Q: What does r2SCAN with HSE06 band edges give for the Mg_Sb defect in MgSb2O4 (No. 135) (remark: further charges may be stable)?
A: The unpaired electrons (charge 0) is 1 and the unpaired electrons (charge -1) is 0.00.

Q: What does r2SCAN with HSE06 band edges give for the V_Sn defect in Cu2HgSnS4 (No. 121)?
A: The unpaired electrons (charge +2) is 0.00, the unpaired electrons (charge +1) is 1, the unpaired electrons (charge -1) is 1 and the unpaired electrons (charge -2) is 0.00.

Q: What does r2SCAN with HSE06 band edges give for the V_O defect in HfZrO4 (HZO) (No. 65) (crystallographic position 4j, x/a = 0, y/b = 0.19, z/c = 0.5) (remark: further charges may be stable)?
A: The unpaired electrons (charge +2) is 0.00, the unpaired electrons (charge +1) is 1 and the unpaired electrons (charge 0) is 0.00.

Q: What does r2SCAN+rVV10 with HSE06 band edges give for the Ag_Mg defect in AgMg2InSe4 (No. 121)?
A: The unpaired electrons (charge +1) is 0.00, the unpaired electrons (charge 0) is 1 and the unpaired electrons (charge -1) is 0.00.

Task: estimate the r2SCAN with HSE06 band edges result for the Al_Zn defect in double perovskite Sr2ZnMoO6 (No. 87) (remark: further charges may be stable).
Answer: unpaired electrons (charge +1) 0.00 and unpaired electrons (charge 0) 1

Q: What does r2SCAN+rVV10 with HSE06 band edges give for the Zn_Mg defect in zinc blende magnesium telluride?
A: The unpaired electrons (charge +1) is 1 and the unpaired electrons (charge 0) is 0.00.

Task: estimate the r2SCAN+rVV10 with HSE06 band edges result for the P_W defect in 2H-tungsten disulfide (remark: further charges may be stable).
Answer: unpaired electrons (charge 0) 1 and unpaired electrons (charge -1) 0.00

Task: estimate the r2SCAN with HSE06 band edges result for a vanadium dopant on a zinc site in ZnWO3F2 (No. 63).
Answer: unpaired electrons (charge +3) 0.00, unpaired electrons (charge +2) 1, unpaired electrons (charge +1) 2 and unpaired electrons (charge 0) 3

Task: estimate the r2SCAN with HSE06 band edges result for the V_Ag defect in delafossite AgRhO2 (No. 166) (remark: further charges may be stable).
Answer: unpaired electrons (charge 0) 1 and unpaired electrons (charge -1) 0.00

Q: What does r2SCAN with HSE06 band edges give for the Pb_Bi defect in Bi5O7(NO3) (pentabismuth heptaoxide nitrate) (No. 14) (reduced coordinates (0.3, 0.56, 0.41), position 4e)?
A: The unpaired electrons (charge +2) is 1, the unpaired electrons (charge +1) is 0.00 and the unpaired electrons (charge -1) is 0.00.

Q: What does r2SCAN with HSE06 band edges give for the F_S defect in Rb2Cu2TiS4 (No. 132) (remark: further charges may be stable)?
A: The unpaired electrons (charge +1) is 0.00 and the unpaired electrons (charge 0) is 1.

Q: What does r2SCAN with HSE06 band edges give for the Li_Sr defect in SrCa2O3 (No. 164) (remark: further charges may be stable)?
A: The unpaired electrons (charge 0) is 1 and the unpaired electrons (charge -1) is 0.00.

Q: What does r2SCAN with HSE06 band edges give for Co on Cu's site in La3CuO2S3 (Pnma) (remark: further charges may be stable)?
A: The unpaired electrons (charge +1) is 3 and the unpaired electrons (charge 0) is 2.

Task: estimate the r2SCAN+rVV10 with HSE06 band edges result for the Ge_i defect in PdGeO4 (No. 12) (remark: further charges may be stable).
Answer: unpaired electrons (charge +4) 0.00 and unpaired electrons (charge +3) 1

Task: estimate the r2SCAN with HSE06 band edges result for the O_i defect in RbMoO3(IO3) (rubidium molybdenyl iodate) (No. 33).
Answer: unpaired electrons (charge +2) 2, unpaired electrons (charge +1) 1, unpaired electrons (charge 0) 0.00 and unpaired electrons (charge -2) 0.00

Q: What does r2SCAN with HSE06 band edges give for the Ti_Ta defect in Ta2O5 (tantala) (No. 8) (Wyckoff position 2a (0.48, 0, 0.45))?
A: The unpaired electrons (charge +1) is 0.00, the unpaired electrons (charge 0) is 1, the unpaired electrons (charge -1) is 0.00 and the unpaired electrons (charge -2) is 1.

Task: estimate the r2SCAN with HSE06 band edges result for the O_i defect in Al11O15N (No. 1).
Answer: unpaired electrons (charge +1) 1, unpaired electrons (charge 0) 0.00, unpaired electrons (charge -1) 1 and unpaired electrons (charge -2) 0.00

Q: What does r2SCAN with HSE06 band edges give for the Eu_Ba defect in BaAl(BO3)F2 (BABF) (No. 190)?
A: The unpaired electrons (charge +1) is 6 and the unpaired electrons (charge 0) is 7.

Q: What does r2SCAN with HSE06 band edges give for the Vac_In defect in wolframite-type indium vanadate?
A: The unpaired electrons (charge +3) is 0.00, the unpaired electrons (charge +2) is 1, the unpaired electrons (charge +1) is 2 and the unpaired electrons (charge -3) is 0.00.

Q: What does r2SCAN with HSE06 band edges give for Co on Mg's site in Cu2MgSiSe3S (Cm)?
A: The unpaired electrons (charge 0) is 3 and the unpaired electrons (charge -1) is 2.

Q: What does r2SCAN with HSE06 band edges give for the V_O defect in Al3O3N (No. 166)?
A: The unpaired electrons (charge +2) is 0.00, the unpaired electrons (charge +1) is 1, the unpaired electrons (charge 0) is 0.00 and the unpaired electrons (charge -1) is 1.

Q: What does r2SCAN with HSE06 band edges give for the Ru_i defect in 3C-silicon carbide (remark: further charges may be stable)?
A: The unpaired electrons (charge +2) is 0.00 and the unpaired electrons (charge +1) is 1.

Task: estimate the r2SCAN+rVV10 with HSE06 band edges result for the V_Te defect in Ga2TeSe2 (No. 109) (remark: further charges may be stable).
Answer: unpaired electrons (charge +2) 0.00, unpaired electrons (charge 0) 0.00, unpaired electrons (charge -1) 1 and unpaired electrons (charge -2) 0.00

Task: estimate the r2SCAN+rVV10 with HSE06 band edges result for the As_In defect in luzonite-type InGa3As4.
Answer: unpaired electrons (charge +2) 0.00, unpaired electrons (charge +1) 1 and unpaired electrons (charge 0) 0.00

Q: What does r2SCAN with HSE06 band edges give for W on Ta's site in Sr4Ta2O9 (P63/m)?
A: The unpaired electrons (charge +1) is 0.00, the unpaired electrons (charge 0) is 1, the unpaired electrons (charge -1) is 0.00 and the unpaired electrons (charge -2) is 1.

Q: What does r2SCAN with HSE06 band edges give for Ag vacancy in AgMg2GaS4 (I-42m) (remark: further charges may be stable)?
A: The unpaired electrons (charge 0) is 1 and the unpaired electrons (charge -1) is 0.00.

Q: What does r2SCAN with HSE06 band edges give for the Mg_Lu defect in zircon-type lutetium orthovanadate (No. 141) (remark: further charges may be stable)?
A: The unpaired electrons (charge 0) is 1 and the unpaired electrons (charge -1) is 0.00.

Q: What does r2SCAN with HSE06 band edges give for the V_Al defect in rhombohedral aluminum carbide (on the 6c site with fractional coordinates (0, 0, 0.29))?
A: The unpaired electrons (charge -2) is 1 and the unpaired electrons (charge -3) is 0.00.

Q: What does r2SCAN with HSE06 band edges give for the As_Si defect in α-quartz silica (No. 154)?
A: The unpaired electrons (charge +1) is 0.00, the unpaired electrons (charge 0) is 1 and the unpaired electrons (charge -1) is 0.00.

Task: estimate the r2SCAN with HSE06 band edges result for the V_Nb defect in ilmenite-type lithium niobate.
Answer: unpaired electrons (charge +3) 2, unpaired electrons (charge +2) 1, unpaired electrons (charge +1) 0.00, unpaired electrons (charge 0) 1 and unpaired electrons (charge -2) 1

Task: estimate the r2SCAN with HSE06 band edges result for the N_O defect in MgS2O7 (magnesium pyrosulfate) (No. 2) (2i position, fractional coordinates 0.22, 0.52, 0.86).
Answer: unpaired electrons (charge 0) 1 and unpaired electrons (charge -1) 0.00

Q: What does r2SCAN+rVV10 with HSE06 band edges give for the F_S defect in SiSeS (No. 14)?
A: The unpaired electrons (charge +1) is 0.00, the unpaired electrons (charge 0) is 1 and the unpaired electrons (charge -1) is 0.00.